| Formula | Space group | System | Method | Result |
|---|---|---|---|---|
| CoNi7(0001) surface | P-6m2 | 4 Ni termination above CoNi3 and, on the other side, CoNi3 termination above 4 Ni | r2SCAN | γ_avg 2.08 J/m²; mean tensile surface stress averaged over in-plane directions 2.1 N/m |
| La2PdAg2 | Amm2 | - | r2SCAN | PDOS(EF) of lanthanum 5d orbitals per eV per atom of La 0.93; PDOS(EF) of lanthanum 4f orbitals per eV per atom of La 0.096; PDOS(EF) of palladium 4d orbitals per eV per atom of Pd 0.11; PDOS(EF) of silver 4d orbitals per eV per atom of Ag 0.045 |
| TiAs2O7 | C2/c | interstitial As | DD-RSH-CAM | charge-state transition level (5+/3+) referenced to the VBM 2.30 eV; charge-state transition level (5+/3+) under the CBM 4.14 eV; charge-state transition level (3+/+) referenced to the VBM 4.41 eV; charge-state transition level (3+/+) under the CBM 2.04 eV |
| ordered ZrGe0.5Si0.5Te | P-4m2 | - | r2SCAN+rVV10 | bulk elastic modulus 52 GPa |
| Hg3Se2S | Cc | - | r2SCAN+rVV10 | DOS at EF 0.006 per eV per atom |
| zircon-type LuVO4 | - | under 6 GPa | r2SCAN | lowest zone-center optical phonon frequency (negative if imaginary) 52.39 cm-1; ⟨ε∞⟩ 4.219; direction-averaged n(0) 2.054; optical birefringence (extraordinary minus ordinary) 0.172 |
| PuPb3 | Pm-3m | - | r2SCAN | PDOS(EF) of plutonium 6d orbitals per eV per atom of Pu 0.39; PDOS(EF) of plutonium 5f orbitals per eV per atom of Pu 3.02; PDOS(EF) of lead 6s orbitals per eV per atom of Pb 0.043; PDOS(EF) of lead 6p orbitals per eV per atom of Pb 0.37 |
| K2Cu2PaS4 | C2/m | - | r2SCAN | maximum local spin magnetic moment μ_spin within a sphere 0.72 μB |